r2SCAN+rVV10 run on K4Na2SbAs in P-6m2 finished: vibrational entropy (50 K) = 56.8 J/(mol K), vibrational entropy (100 K) = 150.4 J/(mol K), vibrational entropy (200 K) = 273.6 J/(mol K), vibrational entropy (298 K) = 350.4 J/(mol K), vibrational entropy (600 K) = 488.0 J/(mol K), vibrational entropy (1000 K) = 589.6 J/(mol K)
r2SCAN+rVV10 run on MgSb in Pnma finished: energy above hull = 96 meV/atom, cohesive energy = 2.62 eV/atom, states at Fermi level = 0.19 per eV per atom, unenhanced Sommerfeld coefficient = 0.92 mJ/(mol K²), density = 4.39 g/cm³, formation energy with spin-orbit coupling = -0.315 eV/atom